r2SCAN predicts that CaCuCrSe$_3$ (calcium copper chromium selenide) [#11] has a G of 30.5 GPa, a tensile modulus of 78.1 GPa, a Poisson's coefficient ν of 0.28, a volumetric mass density of 5.30 g/cm^3, a B of 57.0 GPa and a universal anisotropic index of 1.1.

r2SCAN+rVV10 predicts that LiSnBr3 [R3c] has a G of 6 GPa and a tensile modulus of 15 GPa.

r2SCAN predicts that Ba$_2$CuAuO$_4$ (barium copper gold oxide) [#123] has a G of 32.7 GPa, a tensile modulus of 85.8 GPa, a Poisson's coefficient ν of 0.31, a volumetric mass density of 7.38 g/cm^3, a B of 74.1 GPa and a universal anisotropic index of 1.0.

r2SCAN+rVV10 gives HgCdBe2S4 [I-42m] a G of 31 GPa and a tensile modulus of 82 GPa.

r2SCAN gives the Zr-Ti-Sn compound ZrTi$_2$Sn [#63] a G of 58.1 GPa, a tensile modulus of 149 GPa, a Poisson's coefficient ν of 0.28, a volumetric mass density of 6.31 g/cm^3, a B of 114 GPa and a universal anisotropic index of 1.4.

r2SCAN predicts that the Nb-V-Ru compound NbV$_2$Ru$_3$ [#123] has a G of 96.7 GPa, a tensile modulus of 257 GPa, a Poisson's coefficient ν of 0.33, a volumetric mass density of 9.69 g/cm^3, a B of 252 GPa and a universal anisotropic index of 0.15.

r2SCAN gives Ba$_7$Ti$_2$Ta$_4$O$_{21}$ (barium titanium tantalum oxide) [#166] a G of 62.8 GPa, a tensile modulus of 162 GPa, a Poisson's coefficient ν of 0.29, a volumetric mass density of 7.37 g/cm^3, a B of 128 GPa and a universal anisotropic index of 1.1.

r2SCAN+rVV10 predicts that the Mg-Zn-Bi compound Mg$_2$ZnBi$_2$ [#72] has a G of 17.9 GPa, a tensile modulus of 47.5 GPa, a Poisson's coefficient ν of 0.32, a volumetric mass density of 7.06 g/cm^3, a B of 44.3 GPa and a universal anisotropic index of 1.6.

r2SCAN gives the Ba-Zn-Ga compound BaZnGa$_3$ [#107] a G of 32 GPa and a tensile modulus of 80 GPa.

r2SCAN+rVV10 gives Rb$_2$Te$_3$ (rubidium telluride) [#62] a G of 8.1 GPa, a tensile modulus of 20.7 GPa, a Poisson's coefficient ν of 0.28, a volumetric mass density of 4.60 g/cm^3, a B of 14.9 GPa and a universal anisotropic index of 2.3.

r2SCAN gives cubic perovskite NbBaO$_3$ a G of 100 GPa and a tensile modulus of 253 GPa.

r2SCAN predicts that HgVF$_6$ (mercury vanadium fluoride) [#148] has a G of 10.7 GPa, a tensile modulus of 27.7 GPa, a Poisson's coefficient ν of 0.30, a volumetric mass density of 5.43 g/cm^3, a B of 21.8 GPa and a universal anisotropic index of 5.8.

r2SCAN predicts that BaCaPd2In4 [Amm2] has a G of 25.6 GPa, a tensile modulus of 66.1 GPa, a Poisson's coefficient ν of 0.29, a volumetric mass density of 7.13 g/cm^3, a B of 49.9 GPa and a universal anisotropic index of 0.83.

r2SCAN gives SrCoSi3 [I4mm] a G of 56 GPa and a tensile modulus of 142 GPa.

r2SCAN predicts that the Ta-Mn compound Ta$_5$Mn$_{24}$ [#217] has a G of 74.2 GPa, a tensile modulus of 172 GPa, a Poisson's coefficient ν of 0.16, a volumetric mass density of 9.00 g/cm^3, a B of 83.2 GPa and a universal anisotropic index of 0.31.

r2SCAN predicts that the Y-Rh-Au-In compound Y$_3$Rh$_2$AuIn$_3$ [#189] has a G of 26.7 GPa, a tensile modulus of 73.7 GPa, a Poisson's coefficient ν of 0.38, a volumetric mass density of 8.61 g/cm^3, a B of 101 GPa and a universal anisotropic index of 1.6.